Crystal & Space group & Case & Theory & Remark & Result \\
\hline
CsKZnSn & P21/m & - & DFT-r2SCAN & - & electron effective mass along [010] 0.55 m_e; m$_{e}$* along a 0.86 m_e; out-of-plane (⊥ ab) electron effective mass m* 6.5 m_e \\
intermetallic Fe$_{5}$ZnAl$_{6}$ & Cmmm & - & DFT-r2SCAN & - & electric field gradient (EFG) V$_{zz}$ at zinc nuclei 4.12 ×10²¹ V/m²; Zn quadrupolar asymmetry parameter η$_{Q}$ 0.13; size of the Zn NMR quadrupolar coupling C$_{Q}$ 12.1 MHz; highest Zn NQR frequency 3.63 MHz \\
intermetallic ScMgAl & P6$_{3}$/mmc & - & DFT-r2SCAN & - & E$_{f}$ -0.26 eV per atom \\
yttrium platinum silicide Y$_{2}$PtSi$_{3}$ & Fmmm & neutral V$_\text{Y}$ defect (next to 4 Pt and 8 Si), 24-atom cell & DFT-PBEsol & - & electronic density of states near the Fermi level (within about 0.4 eV) 0.347 states/eV per atom \\
MgZrRu4 & F-43m & on the lattice of MgZrFe4 & DFT-r2SCAN & without LO-TO splitting & highest optical phonon frequency at Γ 393 cm-1 \\
lanthanum thorium sulfide La$_{2}$ThS$_{5}$ & Pnma & at 600 K & DFT-r2SCAN & - & cubic anharmonic force as a percentage of the harmonic force at classical thermal displacements 22; four-phonon scattering as a percentage of all scattering of heat-carrying phonons 7; wave-like tunneling share of κ$_{L}$ in percent 23 \\
cubic SiC$_{2}$N$_{4}$ (100) with a rhombohedral TlErS$_{2}$ (0001) overlayer & - & - & r²SCAN+rVV10 with HSE06 band edges & 4f levels left out & VBO (TlErS$_{2}$ relative to SiC$_{2}$N$_{4}$) 2.41 eV; CBO (TlErS$_{2}$ relative to SiC$_{2}$N$_{4}$) -1.34 eV \\
intermetallic Ti$_{5}$Al & Cmmm & - & DFT (LDA) & - & electronic density of states near the Fermi level (within about 0.4 eV) 1.315 states/eV per atom \\
monoclinic gallium(III) oxide & - & S$_\text{O}$-Ge$_\text{Ga}$ associate & DFT-HSE06 & - & (3+/+) defect level above the top of the valence band 1.13 eV; (3+/+) defect level below the bottom of the conduction band 3.05 eV \\
boron nitride (BN) & - & Ag interstitial migration, hexagonal, charge state +1 & DFT-r2SCAN & this method missed its lab check & migration energy barrier E$_{m}$ within the (0 0 1) plane 0.02 eV \\
barium erbium rhenium nitride BaErReN$_{4}$ & P2$_{1}$/m & - & DFT-r2SCAN & - & E$_{f}$ -1.11 eV per atom \\
α-aluminum oxide & R$\bar{3}$c & Si$_\text{Al}$-C$_\text{O}$ associate & PBE0 & the host may rearrange around C_O–Si_Al(+7); C_O–Si_Al(+7) may not be converged; C_O–Si_Al(+5) has rearranged away from the named sites; C_O–Si_Al(+5) may not be converged; the host may rearrange around C_O–Si_Al(+5) & (7+/5+) defect level above the top of the valence band 0.95 eV \\
barium lanthanum manganese sulfide BaLa$_{2}$MnS$_{5}$ & I4/mcm & - & r²SCAN and HSE06 & - & ω$_{LO}$,max 402 cm-1 \\
Pd (001)/baddeleyite-type ZrO$_{2}$ (001) interface & - & - & r²SCAN+rVV10 with HSE06 band edges & - & Schottky barrier Φ$_{n}$ 1.83 eV \\
intermetallic SrAg$_{2}$Al$_{3}$ & P6/mmm & neutral V$_\text{Al}$ defect, 36-atom cell & DFT-HSE06 & - & electronic density of states near the Fermi level (within about 0.4 eV) 0.278 states/eV per atom \\
amorphous Si89Zr11 oxynitride with 76% N & - & - & r²SCAN+rVV10 & a learned potential made the glass & κ$_{min}$ (Cahill-Pohl, 300 K) 1.5 W/(m·K); Cahill–Pohl κ$_{min}$ in the high-temperature limit 2.0 W/(m·K); longitudinal wave velocity 8.67 km s⁻¹; transverse sound velocity 4.88 km s⁻¹ \\